- MgZnS2 (space group Pmc21), -3.6% strain along [010], no Poisson relaxation: TASK directional harmonic mean hole mass ⟨1/mh*⟩⁻¹ 0.764 m_e
- Lu2S2Te (space group Immm): optB88-vdW directional harmonic mean hole mass ⟨1/mh*⟩⁻¹ 0.317 m_e
- CsTaCl6 (space group F-43m): DFT (PBEsol) (remark: doubtful) directional harmonic mean hole mass ⟨1/mh*⟩⁻¹ 2.243 m_e
- BaSr3Zr4O12 (space group P-42m), (001) biaxial strain, ε = -0.5%: DFT (PBEsol) (remark: doubtful) directional harmonic mean hole mass ⟨1/mh*⟩⁻¹ 4.107 m_e
- LaNaSeSO8 (space group P3m1), with the lattice vectors of LaAgSeSO8: DFT (PBEsol) (remark: doubtful) directional harmonic mean hole mass ⟨1/mh*⟩⁻¹ 2.413 m_e
- SrCO3 (space group R3m): r2SCAN meta-GGA directional harmonic mean hole mass ⟨1/mh*⟩⁻¹ 1.870 m_e
- TiCl2 (space group Fmm2), (010) plane strained biaxially by +1%, remaining dimensions unchanged: r²SCAN+rVV10 (remark: doubtful) directional harmonic mean hole mass ⟨1/mh*⟩⁻¹ 1.328 m_e
- cubic perovskite TlMnCl3 (space group Pm-3m): r2SCAN meta-GGA directional harmonic mean hole mass ⟨1/mh*⟩⁻¹ 1.290 m_e, largest local magnetic moment (spin contribution) 4.456 μ_B; vs experiment: TlMnCl3 (phase not stated): ordered moment = 4.7 μB (for Mn, 77 K)
- KIn3Sb2Te2 (space group P-4m2): r2SCAN meta-GGA directional harmonic mean hole mass ⟨1/mh*⟩⁻¹ 0.510 m_e
- NaLiGa2S4 (space group I-4): r2SCAN meta-GGA directional harmonic mean hole mass ⟨1/mh*⟩⁻¹ 0.715 m_e
- K2Sb2SSe3 (space group P1), at p = 4 GPa: r2SCAN meta-GGA directional harmonic mean hole mass ⟨1/mh*⟩⁻¹ 0.512 m_e
- AgLiMgO2 (space group C2/m): r2SCAN meta-GGA (remark: doubtful) directional harmonic mean hole mass ⟨1/mh*⟩⁻¹ 2.314 m_e